DFT results

Compound, Space group, Functional, Bulk modulus B [GPa]
Ni₃Li₂O₅, "C2/m, monoclinic", r2SCAN+U, 162